AlB2-type yttrium diboride, substitutional F on the B site, 1 in 36 by r2SCAN+SOC => DOS within ~0.4 eV of EF 0.301 states/eV per atom